Computed values

PET-OMat-S (machine-learned potential) run on Zr3TaN4 in R-3m, #166 finished: elastic stiffness coefficient c44 = 164.3 GPa, Poisson's ratio (Voigt–Reuss–Hill average) = 0.297, longitudinal wave velocity of the polycrystalline aggregate = 6.821 km s⁻¹, isotropic aggregate V_S = 3.662 km s⁻¹, elastic Debye temperature θ_D = 535.5 K